ordered Pt5In0.5Ga0.5 (No. 12)
functional: DFT-r2SCAN
conventional cell volume: 371.8 Å³
number of atoms in the cell: 24

PbGeS2 (No. 1)
functional: r²SCAN+rVV10
conventional cell volume: 193.0 Å³
number of formula units Z: 2

Na2CrMoS4 (No. 156)
functional: DFT-r2SCAN
conventional cell volume (Z = 1): 147.0 Å³

K2SnNbO6 (Fm-3m)
functional: MACE-MPA-0 (machine-learned potential)
conventional cell volume (Z = 4): 557.1 Å³

ordered Ca3Sn0.5Si0.5N (No. 225)
functional: DFT-r2SCAN
conventional cell volume: 904.5 Å³
number of atoms in the cell: 40

PtBe5 (No. 186)
functional: DFT-r2SCAN
conventional cell volume (12 atoms): 106.0 Å³

57R-SiC
functional: DFT-PBE
conventional cell volume (hexagonal axes, Z = 57): 1197 Å³

BaMg3HgTe5 (No. 198)
functional: r²SCAN+rVV10
conventional cell volume: 1390 Å³
number of formula units Z: 4
volume per atom: 34.76 Å³

CsTiF4 (P4/mmm)
functional: r²SCAN+U
conventional cell volume (Z = 1): 106.6 Å³

SrPbW2O8 (No. 82)
functional: DFT-PBEsol
conventional cell volume (Z = 2): 351.9 Å³

Cd2Zn3S2Se3 (No. 44)
functional: DFT-HSE06
conventional cell volume: 479.5 Å³
number of formula units Z: 2

InNa3O2 (No. 47)
functional: SevenNet-l3i5 (machine-learned potential)
conventional cell volume (Z = 1): 105.6 Å³

MgFeGe2O6 (No. 15)
functional: r²SCAN+U
conventional cell volume (40 atoms): 446.0 Å³

Sn2Ge5Si (No. 6)
functional: PET-OMAD-S (machine-learned potential)
conventional cell volume: 402.1 Å³
number of formula units Z: 2

TiRhPtAu (Pmmm)
functional: PET-OMAD-S (machine-learned potential)
conventional cell volume: 59.43 Å³
number of atoms in the cell: 4

LuCrO3 (Pnma)
functional: PET-OMat-S (machine-learned potential)
remark: not the ground state
conventional cell volume (20 atoms): 219.1 Å³

Ag7AuAlGeSb (Cm)
functional: HSE12s
conventional cell volume (Z = 2): 400.9 Å³
volume per atom: 18.22 Å³

RbInI2 (No. 62)
functional: r²SCAN+rVV10
conventional cell volume: 697.3 Å³
number of formula units Z: 4

ZrAl5C4 (No. 156)
functional: DFT-PBEsol
conventional cell volume: 125.5 Å³
number of formula units Z: 1
volume per atom: 12.55 Å³

Bi2ScAlO6 (No. 87)
functional: DFT-PBEsol
conventional cell volume (Z = 2): 234.6 Å³

MgGaAlO4 (No. 91)
functional: DFT-HSE06
conventional cell volume (28 atoms): 269.6 Å³

GeSi2O6 (C2)
functional: DFT-r2SCAN
conventional cell volume: 232.2 Å³
number of formula units Z: 2
volume per atom: 12.90 Å³

Cr6SnSi (P-3)
functional: DFT-PBEsol
conventional cell volume: 293.0 Å³
number of atoms in the cell: 24
volume per atom: 12.21 Å³

Li3BiHS4 (No. 187)
functional: r²SCAN+rVV10
conventional cell volume (Z = 2): 315.0 Å³
volume per atom: 17.50 Å³

Bi2Ge3Te6 (No. 160)
functional: r²SCAN+rVV10
conventional cell volume (hexagonal axes): 1007 Å³
number of atoms in the cell: 33
volume per atom: 30.53 Å³

La2O2Se (No. 164)
functional: DFT-r2SCAN
conventional cell volume: 104.0 Å³
number of formula units Z: 1

PbB2O3F2 (No. 31)
functional: r²SCAN+rVV10
conventional cell volume (16 atoms): 159.8 Å³
volume per atom: 9.990 Å³

Sc3RhO6 (No. 148)
functional: DFT-r2SCAN
conventional cell volume (hexagonal axes): 696.6 Å³
number of formula units Z: 6

RbZnP (No. 187)
functional: MS1
conventional cell volume: 79.69 Å³
number of formula units Z: 1
volume per atom: 26.56 Å³

Ga2TaSbO8 (No. 65)
functional: DFT-r2SCAN
conventional cell volume: 260.8 Å³
number of atoms in the cell: 24

AlTe (Fm-3m)
functional: DFT-r2SCAN
conventional cell volume (8 atoms): 199.1 Å³
volume per atom: 24.88 Å³

ordered InP0.25As0.75 (No. 25)
functional: DFT-PBEsol
conventional cell volume: 220.0 Å³
number of atoms in the cell: 8